Computed values

## Z-phase TaCrN
PET-OMat-S (machine-learned potential) results
volume of the unit cell (6 atoms): 67.43 Å³
volume per atom: 11.24 Å³

## CsKBr2 [R-3m]
DFT (r2SCAN) results
volume of the unit cell (hexagonal axes): 505.3 Å³
number of formula units Z: 3

## Sc3Pt2Al [Immm]
MACE-MPA-0 (machine-learned potential) results
volume of the unit cell (12 atoms): 230.3 Å³
volume per atom: 19.19 Å³

## SnNbCl7 [Cm]
r²SCAN+rVV10 results
volume of the unit cell (Z = 2): 506.9 Å³
volume per atom: 28.16 Å³

## rock-salt GeSe [Fm-3m]
DFT (PBE) results
volume of the unit cell: 180.7 Å³
number of atoms in the cell: 8

## Hg5S4Se [R3m]
Stillinger-Weber (force field) results
volume of the unit cell (hexagonal axes, 30 atoms): 770.6 Å³
volume per atom: 25.69 Å³

## RbKO6 [C2/m]
MACE-MPA-0 (machine-learned potential) results
remark: doubtful: it relaxed to a cell whose proportions differ from the given one's by over 8%
volume of the unit cell: 302.3 Å³
number of formula units Z: 2

## Zr3GaC [Cmcm]
hybrid DFT (HSE06) results
volume of the unit cell: 354.1 Å³
number of formula units Z: 4

## LaMgCo [P-1]
DFT (r2SCAN) results
volume of the unit cell: 137.6 Å³
number of atoms in the cell: 6

## SrMgCuZn [R3m]
DFT (r2SCAN) results
volume of the unit cell (hexagonal axes): 290.7 Å³
number of formula units Z: 3

## CdAlGeAs3 [Pc]
r²SCAN+rVV10 results
volume of the unit cell (72 atoms): 1740 Å³

## LaTaON2 [Pna2_1]
DFT (PBE) results
volume of the unit cell (20 atoms): 269.8 Å³

## GaBP2 [R3m]
DFT (r2SCAN) results
volume of the unit cell (hexagonal axes, 12 atoms): 189.7 Å³

## CaCu2Ge2 [I4/mmm]
PET-OMAD-S (machine-learned potential) results
volume of the unit cell: 168.8 Å³
number of formula units Z: 2

## Pt3ZrC32S16F48 [P-1]
r²SCAN+D4 results
volume of the unit cell (100 atoms): 1447 Å³

## ZrRu3C [Pm-3m]
DFT (PBE) results
volume of the unit cell (5 atoms): 68.33 Å³

## half-Heusler LiInGe
DFT (r2SCAN) results
volume of the unit cell: 252.6 Å³
number of formula units Z: 4

## K2Cd3Ga3 [R3m]
PET-MAD-S 1.6 (machine-learned potential) results
volume of the unit cell (hexagonal axes): 595.5 Å³
number of atoms in the cell: 24
volume per atom: 24.81 Å³

## Ta2Ti2WRu3 [P4mm]
DFT (r2SCAN) results
volume of the unit cell: 123.5 Å³
number of formula units Z: 1

## ordered Na0.75Li0.25I [P-43m]
PW91 results
volume of the unit cell: 340.0 Å³
number of atoms in the cell: 8
volume per atom: 42.50 Å³

## PbAl2HfO6 [Imm2]
MACE-MPA-0 (machine-learned potential) results
volume of the unit cell (20 atoms): 219.2 Å³

## Ag4H3F [I4/mmm]
DFT (PBEsol) results
volume of the unit cell: 185.2 Å³
number of atoms in the cell: 16

## LaMg2Pd4Zn [R-3m]
DFT (r2SCAN) results
volume of the unit cell (hexagonal axes, 24 atoms): 439.9 Å³

## YInCu2O4 [P2/m]
PET-OMAD-S (machine-learned potential) results
volume of the unit cell (8 atoms): 115.1 Å³

## Sc9In2GaN3 [P-3m1]
DFT (PBEsol) results
volume of the unit cell (Z = 1): 254.4 Å³

## Hf2ZrTi6CN2 [Cm]
DFT (r2SCAN) results
volume of the unit cell (Z = 2): 364.2 Å³

## PtSnO [P-1]
r²SCAN+rVV10 results
volume of the unit cell: 1078 Å³
number of formula units Z: 24

## Cr3ZnB [P-4m2]
DFT (r2SCAN) results
volume of the unit cell: 903.2 Å³
number of atoms in the cell: 80

## Te3Se [Cmmm]
r²SCAN+rVV10 results
volume of the unit cell (8 atoms): 234.2 Å³
volume per atom: 29.28 Å³

## ordered GaSe0.75S0.25 [P3m1]
PBE+D3(BJ) results
volume of the unit cell (16 atoms): 379.1 Å³

## FeGa3 [P42/mnm]
DFT (r2SCAN) results
volume of the unit cell (Z = 4): 248.4 Å³
volume per atom: 15.53 Å³

## ZnSiSbAs [Cc]
hybrid DFT (HSE06) results
volume of the unit cell: 391.4 Å³
number of atoms in the cell: 16